Computed values

* IrZr<sub>3</sub>C (space group Cmcm): r2SCAN meta-GGA energy above the ground-state hull 39 meV atom⁻¹, E<sub>coh</sub> 7.20 eV per atom, N(E<sub>F</sub>) 0.77 per eV per atom, γ<sub>band</sub> 9.10 mJ/(mol K²), D<sub>calc</sub> 9.10 g/cm3, formation enthalpy with spin-orbit coupling -0.838 eV per atom
* Ru<sub>2</sub>CoSc<sub>3</sub> (space group P4/mmm): r2SCAN meta-GGA energy above the ground-state hull 10 meV atom⁻¹, E<sub>coh</sub> 5.38 eV per atom, N(E<sub>F</sub>) 0.54 per eV per atom, γ<sub>band</sub> 7.62 mJ/(mol K²), D<sub>calc</sub> 6.82 g/cm3
* Ga<sub>3</sub>Au<sub>2</sub>Y<sub>2</sub> (space group C2/m): r2SCAN meta-GGA energy above the ground-state hull 69 meV atom⁻¹, E<sub>coh</sub> 4.11 eV per atom, N(E<sub>F</sub>) 0.30 per eV per atom, γ<sub>band</sub> 4.97 mJ/(mol K²), D<sub>calc</sub> 9.32 g/cm3, formation enthalpy with spin-orbit coupling -0.762 eV per atom
* AlInAg<sub>2</sub>Sr (space group Imm2): r2SCAN meta-GGA energy above the ground-state hull 72 meV atom⁻¹, E<sub>coh</sub> 2.99 eV per atom, N(E<sub>F</sub>) 0.38 per eV per atom, γ<sub>band</sub> 4.50 mJ/(mol K²), D<sub>calc</sub> 6.18 g/cm3
* ordered TiTe<sub>1.25</sub>S<sub>0.75</sub> (space group Cm), on the lattice of Hf4Te5S3: PBEsol+DMFT (remark: doubtful: the cells may differ in a second way, such as a distortion that only some of them made, so their differences needn't come from the stated change) electronic specific heat coefficient 1.200 mJ/(mol K²)
* Ga<sub>3</sub>Zn<sub>2</sub>Sr<sub>3</sub> (space group Cmcm): r2SCAN meta-GGA energy above the ground-state hull 28 meV atom⁻¹, E<sub>coh</sub> 2.52 eV per atom, N(E<sub>F</sub>) 0.60 per eV per atom, γ<sub>band</sub> 11.28 mJ/(mol K²), D<sub>calc</sub> 4.93 g/cm3
* AgCu<sub>4</sub>Pd<sub>4</sub> (space group P-1): r2SCAN meta-GGA energy above the ground-state hull 47 meV atom⁻¹, E<sub>coh</sub> 3.94 eV per atom, N(E<sub>F</sub>) 0.31 per eV per atom, γ<sub>band</sub> 6.66 mJ/(mol K²), D<sub>calc</sub> 10.57 g/cm3
* Hf2Ti2CN3 (space group Pmmm): r2SCAN meta-GGA minimum optical phonon frequency ω<sub>min</sub> at the Γ point (imaginary modes negative) 120.4 1/cm, orientation-averaged linear thermal expansion coefficient α<sub>L</sub>(300 K) 6.125 ×10⁻⁶ K⁻¹, Grüneisen parameter at 300 K 1.744, C<sub>p</sub> at 300 K 154.08 J/(mol K), absolute entropy at 298.15 K 144.80 J/(mol K)